Simulation summary

According to LDA, Cs$_2$AlH$_5$ (space group P4/mmm, tetragonal) has a lowest Γ-point phonon frequency excluding acoustic modes (imaginary reported as negative) of 55.17 cm^-1.